Co$_4$Fe$_3$ [R-3] by phonons alone in PBEsol, with the spins held in order, at 300 K -> phonon-limited mean free path of electrons at 300 K 57.8 nm, phonon-limited resistivity at 300 K 2.76 μΩ cm